{"compound": "UAg2O4", "space_group": "I4/mmm", "method": "DD-RSH-CAM", "computed electronic band gap [eV]": 3.59}
{"compound": "CuFeRu2O6", "space_group": "C2/m", "method": "r2SCAN+U", "remark": "the magnetic order is undecided", "largest local moment [μB]": 3.86, "saturation magnetisation μ_0M_s [T]": 0.21, "absolute DOS spin polarization at EF [%]": 50}
{"compound": "ordered Zr0.5Ti1.5N", "space_group": "Imma", "method": "GGA-PBEsol", "formation energy per atom [eV atom⁻¹]": -1.40}
{"compound": "lead metaantimonate", "space_group": "P-31m", "system": "holes", "method": "r2SCAN + spin-orbit coupling", "maximum PF/τ at 600 K with a Seebeck coefficient of at least 100 μV/K in magnitude [×10¹⁰ W/(m K² s)]": 25}
{"compound": "half-Heusler InLiGe", "system": "(331) slab", "method": "r²SCAN", "specific surface energy [J/m^2]": 0.71}
{"compound": "P63/mcm Ti5Si3(0001) on P63/mmc GaSe(0001)", "method": "r2SCAN+rVV10 with HSE06 band edges", "remark": "this method failed a lab check: a barrier's change between two metals on one substrate", "ΦBn [eV]": 1.07, "ΦBp [eV]": 0.72}
{"compound": "AlBiO3", "space_group": "Pcca", "system": "(001) slab, 19.6 Å thin film", "method": "r²SCAN", "surface electron affinity χ [eV]": 3.63}
{"compound": "GaSc3C", "space_group": "Pm-3m", "system": "electrons", "method": "r2SCAN + spin-orbit coupling", "remark": "The undoped crystal's own electrons and holes change the coefficient by 10 μV/K or more up to 10²⁰ per cm³ at 300 K, up to 10²⁰ at 600 K and up to 10²¹ at 900 K, and the second set's often at heavier doping and lower temperature too. Those values hang on the overlap, and on giving electrons and holes the same relaxation time. r2SCAN can close a real gap. HSE06 gives these bands no gap", "Seebeck coefficient S at T = 300 K and doping concentration 1e+18 cm⁻³ [uV/K]": -34, "Seebeck coefficient S at T = 300 K and doping concentration 1e+19 cm⁻³ [uV/K]": -36, "Seebeck coefficient S at T = 300 K and doping concentration 1e+20 cm⁻³ [uV/K]": -49, "Seebeck coefficient S at T = 300 K and doping concentration 1e+21 cm⁻³ [uV/K]": -43}
{"compound": "AuMoSe4", "space_group": "P2/m", "method": "r2SCAN+rVV10", "formation energy per atom [eV atom⁻¹]": -0.21}
{"compound": "Ta2Li8O9", "space_group": "P-1", "system": "chlorine substituting for oxygen (Cl_O), Wyckoff 2i, at 0.42 0.36 0.06 in direct coordinates", "method": "r2SCAN with HSE06 band edges", "remark": "further charges may be stable", "photoluminescence linewidth at 300 K for recombination of a valence-band hole with the defect in charge state 0 [eV]": 0.73}
{"compound": "Fm-3m NiO(100)/R-3m Cs2O(10-14) heterojunction", "method": "r2SCAN+rVV10 with HSE06 band edges", "barrier height for holes going from the film to the substrate [eV]": -0.392, "barrier height for electrons going from the substrate to the film [eV]": 1.97}
{"compound": "stibnite-type bismuth sulfide", "system": "hydrogen interstitial defect (H_i), under the most favorable growth conditions for the defect", "method": "r2SCAN+rVV10 with HSE06 band edges", "E_form (EF at midgap) [eV]": 0.53}